Crystal & Symmetry & Method & Result \\
\hline
Al2 Mg2 S5 & P-3m1 & HSE06 & volume of the conventional unit cell (Z = 1) 188.5 Å³ \\
Br1 I1 Mo1 O2 & Cc & r2SCAN+rVV10 & volume of the conventional unit cell 469.6 Å³; number of atoms in the cell 20 \\
Ag1 In1 Se3 Zn1 & P1 & PBEsol & volume of the conventional unit cell (Z = 1) 153.4 Å³ \\
Cd2 Hg1 Mg1 Te4 & Cm & r2SCAN & volume of the conventional unit cell 559.6 Å³; number of formula units Z 2 \\
Cu1 Sc1 Te5 Y2 & Cmc21 & r2SCAN+rVV10 & volume of the conventional unit cell (Z = 4) 970.2 Å³; volume per atom 26.95 Å³ \\
MgTi2S4 & C2 & r2SCAN & volume of the conventional unit cell 512.4 Å³; number of atoms in the cell 28 \\
Nb4Al3C6 & P63/mmc & MACE-MPA-0 (machine-learned potential) & volume of the conventional unit cell 297.4 Å³; number of formula units Z 2 \\
Si1 Zn2 & Fm-3m & HSE06 & volume of the conventional unit cell 206.2 Å³; number of atoms in the cell 12; volume per atom 17.19 Å³ \\
fcc Pd & - & LDA & volume of the conventional unit cell 56.84 Å³; number of atoms in the cell 4; volume per atom 14.21 Å³ \\
Ga5 P1 Sb4 & Imm2 & PBEsol & volume of the conventional unit cell 532.8 Å³; number of formula units Z 2; volume per atom 26.64 Å³ \\
MgCdSe2 & P3m1 & PBEsol & volume of the conventional unit cell (4 atoms) 108.8 Å³ \\
KTaO3 & Cmmm & TM & volume of the conventional unit cell (Z = 4) 268.2 Å³ \\